formula; symmetry; system; theory; vacuum work function [eV]
(10-11) C14 TiCr2 surface; -; Cr termination above TiCr; DFT-r2SCAN; 3.46
(100) LiRhIn2 surface; Fm-3m; LiRh termination above 2 In; DFT-r2SCAN; 3.42
WCo5Al4; P4/mmm; (101) surface, 10.9 Å film; DFT-HSE06; 3.60
Cu2HgGeS2Se2; Fmm2; (110) surface, 8.4 Å film; DFT (LDA); 5.54
(010) PtPdSi2 surface; P21/m; film 5.3 angstroms in thickness; DFT-PBEsol; 4.78
(001) Nd3Pt7Sb4 surface; C2/m; Pt termination above Sb; DFT-r2SCAN; 4.34
NiS2; -; (100) film, about 9 Å thick; SOGGA; 5.10
Mn3Si; Pmmn; (100) surface, ending in Mn3Si over Mn3Si; DFT-r2SCAN; 4.46
(100) CsCl-type LaHg surface; Pm-3m; a half layer of Hg termination above La; DFT-r2SCAN; 3.66
(0001) Y2NS surface; R-3m; a half layer of S termination above Y; DFT-r2SCAN; 4.82
(111) B2 ScAg surface; Pm-3m; a half layer of Ag termination above Sc; DFT-r2SCAN; 3.21
(110) Lu3Ru4Ge13 surface; Pm-3n; -; DFT-PBEsol; 4.23
(11-20) Zr3MoAl2N2 surface; P3m1; film 7.9 angstroms in thickness; r2SCAN+D3(BJ)-ATM; 3.17
Hf2AsP; R3m; (11-20) surface, 5.5 Å film; DFT-PBEsol; 4.23
(10-11) La2RhAl3 surface; P63/mmc; La termination above La and 2 Al; DFT-r2SCAN; 2.12
(11-20) Ba4SiGe surface; R-3m; film 11.1 angstroms in thickness; DFT (LDA); 2.61
(010) Pt2AuZn6 surface; C2/m; film 7.6 angstroms in thickness; DFT-r2SCAN; 4.50
La2Ag3InGa4; P-4m2; (100) surface, ending in LaAg2Ga2 over LaAgInGa2; DFT-r2SCAN; 3.85
(010) Sr3Mg2Al4 surface; C2/m; film 9.6 angstroms in thickness; optB88-vdW; 3.45
NbWSnS6; -; P_S center (next to 2 Nb and 1 W) in a sheet, 1/30 substitution; DFT-HSE06; 5.91
Ni4Ge3Si; Pm; (001) surface, ending in Ge over Ni, Ni and Si; DFT-r2SCAN; 4.56
(010) Ta10Nb3 surface; P-1; film 5.4 angstroms in thickness; DFT-PBEsol; 3.93
Ni2Cu7; P-31m; (10-10) surface, 11.2 Å film; DFT-PBEsol; 4.61
NbRhCoGa; F-43m; (110) surface, 10.7 Å film; BEEF-vdW; 4.59